First-principles data

| Compound | Space group | Case | Theory | Result |
|---|---|---|---|---|
| (NH₄)₂VOF₄·H₂O | P2₁/c, #14 | - | r2SCAN+U+rVV10 | calculated smallest valence-to-conduction band separation at the same k-point 2.63 eV |
| 2H-WS2 | P63/mmc | S on W's site | HSE06 hybrid DFT | acceptor level (-1/0) above E_v 0.95 eV; acceptor level (-1/0) below E_c 0.71 eV |
| Sn₂SiGeO₈ | C2, #5 | - | HSE06@PBE | calculated max. energy gap near E_F 4.473 eV; calculated energy gap between occupied and unoccupied states 4.473 eV |
| RbPbIn2Br5 | Cmc21 | - | r2SCAN+rVV10 | Rb 4p electron count per atom (filled states) 6.0; DOS-weighted average of E − E_VBM over occupied Rb 4p states -10.81 eV; Pb 6s electron count per atom (filled states) 2.0; DOS-weighted average of E − E_VBM over occupied Pb 6s states -7.34 eV; Pb 6p electron count per atom (filled states) 1.4; In 5s electron count per atom (filled states) 1.9 |
| Ag₄Au₃ | C2/m, #12 | - | r2SCAN meta-GGA | Ag 4d electron count per atom (filled states) 9.9; occupied Ag 4d band centre relative to E_F -4.60 eV; Au 5d electron count per atom (filled states) 9.8; occupied Au 5d band centre relative to E_F -4.24 eV |
| Rb2MgCdF6 | Fm-3m | - | r2SCAN meta-GGA | K/μ 1.95; longitudinal acoustic velocity 5.07 km/s; speed of sound (transverse waves) 2.80 km/s; average sound speed v_avg 3.12 km/s; T_D 376 K; κ_L,min 0.97 W/(m·K) |
| NbV₅Ir₂ | P4̄m2, #115 | - | GGA-PBEsol | bulk modulus B 253 GPa |
| Cd₃Mg₂SeTe₄ | I4̄m2, #119 | - | CAM-B3LYP | average volume per atom 33.1 Å3/atom |
| delafossite copper indium oxide | - | -1% uniaxial strain parallel to [11̄00] | GGA-PBEsol | average lateral strain 0.262 % |
| ordered Hf₀.₅Zr₀.₅Co | P4/mmm, #123 | - | r2SCAN meta-GGA | E_form -0.36 eV atom⁻¹ |
| Ca4Ru3IrGa2Si2 | Fmm2 | - | r2SCAN+rVV10 | DOS within ~0.4 eV of E_F 0.472 states/eV per atom |
| YMg₃Pd₂ | P6/mmm, #191 | - | r2SCAN meta-GGA | CIELAB lightness L* 81; a* 7; b* (CIELAB color) 14; chroma C* 16 |